BiInTa2O8 in P-1, (001) surface by r2SCAN+rVV10 => surface ionization energy 6.2 eV
orthorhombic As1 P5 Sc8 Te2 in Immm by SevenNet-l3i5 (machine-learned potential) => energy of formation -1.4 eV/atom
Rb2MnSe2 in Ibam, at 300 K by r2SCAN+rVV10 => lattice thermal conductivity (a) 0.94 W/(m K), lattice thermal conductivity (b) 0.72 W/(m K), lattice thermal conductivity (c) 1.8 W/(m K)
tetragonal As2 H1 Li2 Mn2 in I4/mmm by r2SCAN => unscreened plasma energy of free electrons 3.40 eV, least unscreened plasma energy over polarisations 2.32 eV, lowest plasmon 16.86 eV, sunlight absorbed by an opaque piece 61 %, daylight through a 10 nm film 53 %, width of hyperbolic range 0.00 eV
rhombohedral H12 Mn1 O9 Te1 in R3, under an applied pressure of 3 GPa by HSE06 (remark: doubtful: two programs disagree under PBEsol) => lattice constant c 8.584 Å, mean distance from the Mn site to its 6 nearest neighbours 2.173 Å
orthorhombic Au1 Bi3 Ga1 in Ima2 by r2SCAN+rVV10 => plasma frequency 3.85 eV, rms Fermi velocity 7.52 ×10⁵ m/s, resistivity times mean free path 27.1 ×10⁻¹⁶ Ω m², lowest plasma frequency 2.78 eV, highest plasma frequency 4.39 eV, resistivity times mean free path along best axis 21.5 ×10⁻¹⁶ Ω m²
monoclinic Ca2 Sb4 Sc1 Zr1 in P2/m by r2SCAN+rVV10 => states at Fermi level with spin-orbit coupling 0.27 per eV per atom
tetragonal Ba2 F2 O1 Se2 V2 in I4/mmm by PBEsol (remark: not the ground state; doubtful: it relaxed to a cell whose proportions differ from the given one's by over 8%) => density of states within about 0.2 eV of the Fermi level 0.446 states/eV per atom, spin polarisation near the Fermi level 16.00 %, shear modulus (Hill average) 47.00 GPa, Young's modulus (Hill average) 118.0 GPa, elastic constant C11 164.3 GPa, elastic constant C12 54.84 GPa